First-principles data

Task: estimate the r2SCAN+rVV10 result for AuSbTeSe in P3m1.
Answer: magnetic moment 0.00 μB/formula unit

Q: What does r²SCAN give for Ga3Ir4Th2 in Cmce, no. 64?
A: The net magnetisation per formula unit is 0.00 μB.